{"compound": "CaZnAsF", "space_group": "#129", "system": "holes", "method": "r2SCAN with spin–orbit coupling", "Seebeck coefficient S at T = 300 K and doping concentration 1e+18 cm⁻³ [uV/K]": 574, "Seebeck coefficient S at T = 300 K and doping concentration 1e+19 cm⁻³ [uV/K]": 380, "Seebeck coefficient S at T = 300 K and doping concentration 1e+20 cm⁻³ [uV/K]": 213, "Seebeck coefficient S at T = 300 K and doping concentration 1e+21 cm⁻³ [uV/K]": 67}
{"compound": "Ba2ZnSb2", "space_group": "#72", "system": "holes", "method": "HSE06 with spin–orbit coupling", "Seebeck coefficient S at T = 300 K and doping concentration 1e+18 cm⁻³ [uV/K]": 455, "Seebeck coefficient S at T = 300 K and doping concentration 1e+19 cm⁻³ [uV/K]": 263, "Seebeck coefficient S at T = 300 K and doping concentration 1e+20 cm⁻³ [uV/K]": 102, "Seebeck coefficient S at T = 300 K and doping concentration 1e+21 cm⁻³ [uV/K]": 38}